Simulation summary

cubic Ca3Cu4Ga4 (I-43m) by DFT (r2SCAN) -> states at the Fermi level per eV per atom of its element (Ca 3d) 0.51, states at the Fermi level per eV per atom of its element (Cu 3d) 0.15, states at the Fermi level per eV per atom of its element (Ga 4s) 0.034, states at the Fermi level per eV per atom of its element (Ga 4p) 0.66
orthorhombic MoWFe6 (Amm2), (1,1) superlattice by DFT (PBEsol) -> energy of formation 0.06 eV per atom